| crystal | symmetry | system | functional | remark | result |
|---|---|---|---|---|---|
| Ca3Ac2Sb3O14 | #12 | - | r2SCAN | - | calculated E_CBM − E_VBM in the gapped spin channel 3.22 eV |
| trigonal YOF | - | W_i | DD-RSH-CAM | further charges may be stable | no-phonon line energy for electron trapping by the defect in charge state +3 4.75 eV; relaxation energy E_rel (electron capture, initial charge +3) 0.98 eV; average phonon energy ⟨ħω⟩ for electron trapping at a defect of charge +3 62 meV; lower bound on the Huang–Rhys factor S for electron capture in charge state +3 15.8; classical barrier height E_b for radiationless electron capture at defect charge +3 3.60 eV; PL peak position for radiative electron capture by the +3 charge state 3.77 eV |
| Zr3P4 | #166 | - | PBEsol | - | density of states N(E) averaged over approximately E_F ± 0.2 eV 0.462 states/eV per atom |
| NiP2O6 | #15 | - | r2SCAN+U | - | average Bader charge of Ni 1.46 e; average Bader charge of P 3.89 e; average Bader charge of O -1.54 e |